Calculated properties

When Hf$_{3}$ZrO$_{8}$ (P$\bar{4}$m2) is calculated with PET-MAD-S 1.6 (machine-learned potential), the unit cell volume is 133.8 Å³ and the number of formula units Z is 1. We ran r2SCAN+rVV10 on Pb$_{2}$AcIClF$_{5}$ (C2) and found that its cell volume (40 atoms) is 771.2 Å³ and its volume per atom is 19.28 Å³.